DFT results

formula & symmetry & case & experimental value & method & remark & result \\
\hline
LaAu4Cd2 & I4/mmm & - & - & DFT (r2SCAN) & - & C$_{abs}$/V of a small sphere in water (400–700 nm) 18 μm²/μm³; C$_{abs}$/V of a small sphere in water (700–1350 nm) 5.4 μm²/μm³ \\
Cs$_{3}$H$_{2}$F & No. 139 & (110) face, d$_{slab}$ = 6.1 Å & - & hybrid DFT (HSE06) & - & computed smallest valence-to-conduction band gap at the same k-point 3.551 eV \\
CuGe$_{2}$P$_{3}$ & No. 8 & - & CuGe2P3 (phase not stated): density = 4.318 g/cm³ & DFT (r2SCAN) & - & unit-cell parameter a 6.566 Å; lattice parameter b 11.30 Å; c-axis lattice parameter 3.783 Å; ρ 4.366 g/cm^3; mean distance to the closest neighbouring atom 2.270 Å; avg. distance from Cu to its 4 NNs 2.254 Å \\
DyNi2B2(11-1) surface & C2/c & Dy-terminated, with Ni beneath & - & DFT (r2SCAN) & - & surface formation energy 1.85 J/m2 \\
Ba2PrSbO6 & Fm-3m & electrons & - & hybrid DFT (HSE06) & - & highest power factor normalised by the relaxation time at 300 K 9.2 ×10¹⁰ W/(m K² s); highest power factor normalised by the relaxation time at 600 K 33 ×10¹⁰ W/(m K² s); highest power factor normalised by the relaxation time at 900 K 62 ×10¹⁰ W/(m K² s) \\
Mg$_{2}$Ca$_{2}$As$_{3}$ & No. 12 & - & - & hybrid DFT (HSE06) & - & computed E$_{g}$ (direct) 1.16 eV; computed SOC-corrected band gap 1.03 eV \\
Ti$_{3}$Ta$_{5}$C$_{4}$ & No. 8 & - & - & MACE-MPA-0 (machine-learned potential) & doubtful: the cell is unstable against strain in DFT & polycrystalline shear modulus in the Voigt-Reuss-Hill approximation 90.53 GPa; Hill Young's modulus E$_{H}$ 238.8 GPa; Voigt-Reuss-Hill Poisson ratio ν$_{VRH}$ 0.319; longitudinal sound velocity v$_{l}$ (polycrystalline) 5.518 km s⁻¹; transverse acoustic velocity v$_{T}$ in polycrystalline form 2.845 km s⁻¹; elastic Debye temperature θ$_{D}$ 397.7 K \\
C$_{14}$H$_{14}$O$_{2}$S & No. 7 & - & - & r2SCAN+rVV10 & - & average Bader charge of C -0.05 e; average Bader charge of H 0.07 e; average Bader charge of O -1.38 e; average Bader charge of S 2.58 e \\
LSO (lutetium orthosilicate) & - & - & - & DFT (r2SCAN) & - & electron Fröhlich parameter α$_{e}$ 2.14; electron polaron binding energy 140 meV; polaron mass for electrons 0.72 mₑ; mean polar LO phonon energy 64 meV \\
Ga$_{2}$In$_{2}$NSb$_{3}$ & No. 156 & - & - & DFT (LDA) & - & electronic density of states near the Fermi level (within about 0.2 eV) 0.284 states/eV per atom \\
ordered Ga$_{0.375}$Al$_{0.625}$ & No. 65 & - & - & DFT (LDA) & - & electronic density of states near the Fermi level (within about 0.2 eV) 0.401 states/eV per atom \\
LaGeF & No. 63 & - & - & DFT (r2SCAN) & - & occupation n_4p per Ge atom 2.8; centre of gravity of the occupied Ge 4p states with respect to the Fermi energy -2.81 eV; occupation n_2p per F atom 5.5; centre of gravity of the occupied F 2p states with respect to the Fermi energy -7.55 eV \\
ZnMgCaAs$_{2}$ & No. 156 & temperature: 900, bands: hse06, carriers: electrons, doping: 19 & - & AMSET without the carriers' screening of phonons (r2SCAN's bands fitted to HSE06's, with spin-orbit coupling) & - & n-type Seebeck coefficient S (10¹⁹ cm⁻³, 900 K, AMSET) -450 μV/K; AMSET-calculated power factor (PF) at 900 K, maximised over electron concentration 42.2 μW/(cm K²); maximum n-type power factor along the best axis at 900 K (AMSET) 59.1 μW/(cm K²); AMSET n-type PF_best/PF_worst at 900 K and the optimal doping for the best axis 7.2; maximum n-type thermoelectric figure of merit at 900 K for an assumed κ$_{L}$ 1.53 \\
Ga$_{18}$CdP$_{18}$S & No. 1 & - & - & r2SCANh & - & computed bandgap 2.32 eV \\
BeZn$_{3}$S$_{4}$ & No. 215 & (110) face, outermost layer ZnBeS$_{2}$, subsurface S, from the bulk band edges & - & DFT (r2SCAN) & - & valence band maximum below the vacuum level 6.48 eV \\
InAcTeO$_{6}$ & No. 163 & - & - & DFT (r2SCAN) & - & formation energy relative to the convex hull 0.0 meV/atom; cohesive energy 4.98 eV/atom; ρ 6.91 g/cm^3; formation energy with SOC -2.161 eV/atom \\
NiCuYS$_{4}$ & No. 6 & - & - & r2SCAN+rVV10 & - & site magnetic moment (max.) 1.27 μ_B; magnetic polarization J 0.00 T; magnitude of the spin polarisation P at the Fermi energy 0.00 %; E(lowest non-FM order) − E(FM) -132 meV per magnetic atom \\
PtIr$_{2}$Zr & No. 123 & - & - & DFT (r2SCAN) & - & volume 15.7 Å³/atom \\
Zn$_{2}$AuPtSr$_{2}$Si$_{4}$ & No. 21 & - & - & PET-OMat-S (machine-learned potential) & - & volume 19.1 Å³/atom \\
Ag$_{2}$PtCa$_{8}$ & No. 8 & - & - & DFT (r2SCAN) & - & DOS at the Fermi level (SOC included) 0.69 per eV per atom \\
wurtzite beryllia & - & B substituting for Be neighboring B substituting for Be & - & PBE0 & B_Be–B_Be(-6) has rearranged away from the named sites; some electrons of B_Be–B_Be(-6) may be the host's own; B_Be–B_Be(-6) may not be converged & binding energy for (B$_{Be}$-B$_{Be}$)$^{6-}$ formed from B$_{Be}^{3-}$ + B$_{Be}^{3-}$ (energy released on pairing) 1.41 eV \\
Ag$_{2}$Ba$_{3}$Te$_{4}$ & No. 12 & - & - & HSE06 + SOC & - & intrinsic carrier concentration at 900 K 1e+15 per cm³ \\
LaTi3NbN5 & Cmc21 & - & - & DFT (r2SCAN) & - & magnetization M 0.00 Bohr magnetons per atom \\
palmierite-type strontium orthophosphate & - & - & - & AFQMC on cohesion (against r2SCAN) & - & auxiliary-field quantum Monte Carlo correction to the cohesive energy -0.05 eV/atom \\